Crystal  Symmetry  Case  Theory  Remark  Energy relative to the ferromagnetically initialized configuration [meV per V atom]
VHfS4  #82  spin-paired calculation  r²SCAN  doubtful: it includes the strain energy of another functional's geometry  362.6